Calculated properties

Formula; Space group; Theory; Remark; Result
Ir3Cu5; #129; r²SCAN; -; cell volume V (Z = 10) 1005 Å³
CsCl-type NiMn; -; HSE; -; "unit cell volume 25.93 Å³; number of formula units Z 1"
Nb3Au; #223; GGA-PBEsol; -; conventional cell volume (Z = 2) 138.2 Å³
Li3Ni2In3O8; #5; r²SCAN+U; -; "cell volume (32 atoms) 329.6 Å³; volume per atom 10.30 Å³"
Cu2C; #58; PET-MAD-S 1.6 (machine-learned potential); doubtful: it relaxed to a cell whose proportions differ from the given one's by over 8%; volume of the unit cell (Z = 2) 64.22 Å³
ZnCdHg4S2Se4; Cm; Stillinger-Weber (force field); -; "cell volume 625.7 Å³; number of atoms in the cell 24"
AgCd2AlSe4; I-42m; r²SCAN; -; "unit-cell volume (16 atoms) 427.0 Å³; volume per atom 26.69 Å³"
Zr2TiN2; #12; r²SCAN; -; "cell volume 270.0 Å³; number of atoms in the cell 20"
NiAsO4; I41md; r²SCANh; -; "conventional cell volume 221.0 Å³; number of atoms in the cell 24"
In3GaSe4; #65; GGA-PBEsol; -; "cell volume 376.5 Å³; number of formula units Z 2"
BaLa2O2; #139; r²SCAN; -; "unit cell volume 339.5 Å³; number of formula units Z 2; volume per atom 33.95 Å³"
YMn2Ga2; I4/mmm; r²SCAN; not the ground state; volume of the unit cell (10 atoms) 186.9 Å³
barium digermanide (BaGe2); #212; r²SCAN; -; "unit cell volume 334.1 Å³; number of formula units Z 4"
V3Co; #223; GGA-PBEsol; -; "volume of the conventional unit cell 96.72 Å³; number of atoms in the cell 8"
indium antimonide-I; -; PBE+D3; -; "cell volume 280.2 Å³; number of atoms in the cell 8"
Mg2ZnN2; #139; GGA-PBEsol; -; "unit cell volume 159.4 Å³; number of formula units Z 2"
scandium monocarbide (ScC); #122; r²SCAN; -; "volume of the unit cell 407.4 Å³; number of atoms in the cell 32; volume per atom 12.73 Å³"
TaV3Ir2Co4; #38; GGA-PBEsol; -; "volume of the unit cell 247.1 Å³; number of atoms in the cell 20"
ThSe2; Pnma; rev-vdW-DF2; -; unit-cell volume (Z = 4) 304.7 Å³
K4ZnSb2; C2221; GGA-PBEsol; -; unit cell volume (28 atoms) 1055 Å³
Sb2TeI; R-3m; r²SCAN+rVV10; -; "unit cell volume (hexagonal axes) 844.6 Å³; number of formula units Z 6"
YRh2Ga2; #69; vdW-DF2; -; "unit cell volume 387.2 Å³; number of atoms in the cell 20"
Au2ZnSiTe4; #121; r²SCAN; -; "cell volume (Z = 2) 470.3 Å³; volume per atom 29.40 Å³"
Na2AcNiAl21O35; #2; r²SCAN; -; "unit-cell volume 613.8 Å³; number of atoms in the cell 60; volume per atom 10.23 Å³"
Na3NbO8; #121; SevenNet-0 (machine-learned potential); -; "unit-cell volume 322.9 Å³; number of formula units Z 2"
Sc2Se3; P-1; r²SCAN; -; "volume of the unit cell 487.6 Å³; number of atoms in the cell 20"
La5Zn2O2; #46; r²SCAN+rVV10; -; "cell volume V 935.3 Å³; number of atoms in the cell 36"
InGa2P3; #156; GFN1-xTB (tight binding); -; "cell volume (Z = 1) 140.7 Å³; volume per atom 23.44 Å³"
Sr3Fe4Pb4; #71; GGA-PBE; -; "volume of the conventional unit cell 564.5 Å³; number of formula units Z 2; volume per atom 25.66 Å³"
cadmium silicon arsenide (CdSiAs2); #21; r²SCAN+rVV10; -; "cell volume 567.6 Å³; number of formula units Z 6"
Mg2HgS3; #9; GGA-PBEsol; -; cell volume V (24 atoms) 561.3 Å³
MnSbF8; C2; r²SCAN+U; -; "cell volume (20 atoms) 264.6 Å³; volume per atom 13.23 Å³"